DFT results

Within r2SCAN+rVV10, Ba3NbAs3O (Pnma) (at 300 K) is found to have a frequency below which heat is carried (50%) of 34 cm-1 and a frequency below which heat is carried (90%) of 78 cm-1.
Within r2SCAN meta-GGA, Zr$_{3}$RhPt$_{2}$Zn$_{2}$Al (No. 38) is found to have a volume of 17.3 Å³/atom.
Within r2SCAN+U, SrCo2(AsO4)2 (P-1) is found to have a net magnetic moment of 0.00 μB/atom.
C$_{7}$H$_{6}$N$_{4}$S (No. 2) was studied in r2SCAN+rVV10, where its mean electron effective mass equals 9.90 m_e.
Bi$_{12}$MnO$_{20}$ (No. 5) was studied in r2SCAN+U shifted to the HSE06 gap, where its refractive index at long wavelengths equals 2.29, its electronic permittivity equals 5.27, its refractive index at 589 nm equals 2.38, its birefringence at long wavelengths equals 0.029, its birefringence at 589 nm equals 0.042 and its onset of direct absorption at 1 per μm equals 3.23 eV.
Na2AgCoF7 (C2/c) was studied in r2SCAN+U, where its net magnetic moment equals 0.00 μB/atom.
The point defect V$_{H}$ in NaCaSiO$_{3}$(OH) (No. 4) was studied in r2SCAN with HSE06 band edges, where its transition level above valence band (+1/0) equals 0.90 eV, its transition level below conduction band (+1/0) equals 5.39 eV, its transition level above valence band (0/-1) equals 1.54 eV and its transition level below conduction band (0/-1) equals 4.75 eV.
Within HSE06 hybrid DFT, CaRuCu$_{2}$ (No. 160) is found to have a volume of 19.0 Å³/atom.
Mn3FeNi12 (P4/mmm) was studied in r2SCAN meta-GGA, where its formation energy equals -0.19 eV/atom.
The (201) surface of BaTi2Te4 (C2/m) was studied in r2SCAN meta-GGA, where its surface energy equals 0.27 J/m2.
Within r2SCAN meta-GGA, interstitial O in Zr2Si (I4/mcm) is found to have a binding energy of one added O atom of 4.36 eV, a volume that one added O atom takes up of 8.5 Å³ and a change of the cell's net moment with one O atom added of 0.00 μB.
Ni$_{3}$AuH (No. 221) (double counting: fixed, bands: pbesol, kelvin: 600) was studied in PBEsol+DMFT at 600 K with a fixed double counting, paramagnetic, where its paramagnet's gap by DMFT equals 0.0 eV, its mass enhancement by DMFT equals 1.97, its electronic heat capacity coefficient γ by DMFT, per formula unit equals 21.2 mJ/(mol K²), its paramagnet's largest lasting local moment along one axis by DMFT equals 0.26 μB and its largest instantaneous local moment along one axis by DMFT equals 1.01 μB.
Within r2SCAN+U, Cs$_{3}$CuCd$_{2}$F$_{9}$ (No. 12) is found to have a net magnetic moment of 0.00 μB/atom.
Within HSE06 hybrid DFT, the point defect As$_{Y}$ in non-crystalline O$_{0.6}$Y$_{0.4}$ (average over sites) (remark: this method missed its lab check; a learned potential made the glass; only 2 of 5 sites gave a value) is found to have a vertical level above valence band (charge +2 to +1) of 4.79 eV and a vertical level below conduction band (charge +2 to +1) of 0.41 eV.
The point defect Nb$_{Ti}$ in Zr$_{5}$Ti$_{7}$O$_{24}$ (No. 7) (2a (0.35, 0.08, 0.75)) was studied in r2SCAN with HSE06 band edges, where its transition level above valence band (+1/0) equals 4.11 eV and its transition level below conduction band (+1/0) equals 0.73 eV.
Within r2SCAN meta-GGA, BaAuGa2Sn (I4mm) is found to have a plasma frequency of 4.76 eV, a rms Fermi velocity of 7.39 ×10⁵ m/s, a resistivity times mean free path of 17.2 ×10⁻¹⁶ Ω m², a lowest plasma frequency of 3.51 eV, a highest plasma frequency of 5.27 eV and a resistivity times mean free path along best axis of 14.0 ×10⁻¹⁶ Ω m².
Within WC, SrAlO$_{3}$ (No. 221) is found to have a density of states within about 0.2 eV of the Fermi level of 0.765 states/eV per atom.
Within r2SCAN+rVV10, non-crystalline SiCaO$_{x}$N$_{y}$ (Si:Ca = 69:31, O:N = 55:45) (remark: a learned potential made the glass) is found to have a mean Born charge (Ca) of 2.40 e, a mean Born charge (N) of -2.26 e, a mean Born charge (O) of -1.95 e and a mean Born charge (Si) of 3.10 e.
Nd$_{9}$Pt$_{26}$B$_{10}$ (No. 139) was studied in r2SCAN meta-GGA (remark: 4f moments left out), where its net magnetic moment equals 0.00 μB/atom.
The (112) surface of MoCr3 (Cmcm) was studied in r2SCAN meta-GGA, where its work function equals 4.15 eV.
Within r2SCAN + SOC, BaSrBr$_{4}$ (No. 166) is found to have a valence spin splitting of 0.00 meV, a valence spin splitting coefficient α of 0.00 eV Å, a conduction spin splitting of 0.00 meV and a conduction spin splitting coefficient α of 0.00 eV Å.
Within r2SCAN meta-GGA, Pd$_{3}$Cu$_{4}$Ag (No. 139) is found to have a shear modulus of 49.8 GPa, a Young's modulus of 135 GPa, a Poisson ratio of 0.36, a density of 10.5 g/cm³, a hydrostatic bulk modulus of 161 GPa and a universal anisotropy index of 5.0.
Ni$_{3}$AgCu$_{2}$Al$_{2}$ (No. 47) was studied in HSE06 hybrid DFT, where its computed band gap equals 0.00 eV.
Mo2Te3Se (Pm) was studied in r2SCAN+rVV10, where its elastic constant (C11) equals 158 GPa, its elastic constant (C12) equals 50.3 GPa, its elastic constant (C13) equals 18.6 GPa, its elastic constant (C22) equals 107 GPa, its elastic constant (C23) equals 18.8 GPa and its elastic constant (C33) equals 26.8 GPa.